Computed values

GGA-PBEsol predicts that C15 Al2Ca has a unit cell volume (24 atoms) of 501.2 Å³ and a volume per atom of 20.88 Å³.

GGA-PBEsol gives niobium(II) oxide (space group Pm-3m, cubic) a unit cell volume (6 atoms) of 73.60 Å³ and a volume per atom of 12.27 Å³.